Compound; Symmetry; Theory; Remark; Result
GaAl3N4; No. 156; DFT (PBEsol); -; cell volume V (8 atoms) 85.66 Å³
SrAg3As2; No. 12; DFT (r2SCAN); -; "cell volume V 516.2 Å³; number of formula units Z 4; volume per atom 21.51 Å³"
K2CuTaSe4; Fddd; r2SCAN+rVV10; -; "cell volume V 1821 Å³; number of formula units Z 8"
NaAuTe; No. 67; r2SCAN+rVV10; -; cell volume V (12 atoms) 357.0 Å³
MnTiAsBi; No. 156; MACE-MPA-0 (machine-learned potential); -; "cell volume V (4 atoms) 80.33 Å³; volume per atom 20.08 Å³"
Pd8Pt7TaF48; No. 2; r2SCAN0; -; cell volume V (Z = 1) 855.0 Å³
V4Fe5Al; No. 123; DFT (r2SCAN); doubtful: the cells may be in different spin or electronic states, so their differences needn't come from the stated change; "cell volume V (10 atoms) 120.9 Å³; volume per atom 12.09 Å³"
Na6(C2)(CN2)2; No. 69; DFT (r2SCAN); -; "cell volume V 762.2 Å³; number of formula units Z 4; volume per atom 13.61 Å³"
LaNiIrAs2; No. 129; DFT (r2SCAN); -; "cell volume V (10 atoms) 175.8 Å³; volume per atom 17.58 Å³"
Ag12CuAu; No. 65; GFN1-xTB (tight binding); -; "cell volume V 520.8 Å³; number of atoms in the cell 28; volume per atom 18.60 Å³"
K2Na4BiAs; No. 25; DFT (r2SCAN); -; cell volume V (8 atoms) 263.2 Å³
ScBi2O4Cl; No. 123; hybrid DFT (HSE06); -; cell volume V (8 atoms) 125.7 Å³
InSbF6; No. 12; DFT (r2SCAN); -; "cell volume V (16 atoms) 283.2 Å³; volume per atom 17.70 Å³"
Mg31Ru32BiP32; No. 8; DFT (PBEsol); -; cell volume V (192 atoms) 2796 Å³
TiWCAs; No. 187; hybrid DFT (HSE06); -; "cell volume V 103.6 Å³; number of atoms in the cell 8"
cubic CsFeO2; -; DFT (PBE); -; "cell volume V 621.1 Å³; number of atoms in the cell 32"